tetragonal V2Pd [P4/nmm, no. 129] / DFT (r2SCAN) / volume of the conventional unit cell 82.82 Å³ / number of atoms in the cell 6
trigonal BaNiO2 [P3121, no. 152] / r²SCAN+rVV10 / unit cell volume (Z = 3) 194.5 Å³ / volume per atom 16.21 Å³
Cr6ZnSi [P4/mmm] / DFT (r2SCAN) (remark: doubtful) / unit cell volume (Z = 1) 104.7 Å³ / volume per atom 13.09 Å³
tetragonal TaPd8 [I4/mmm, no. 139] / MS-B86bl / volume of the conventional unit cell 267.8 Å³ / number of atoms in the cell 18 / volume per atom 14.88 Å³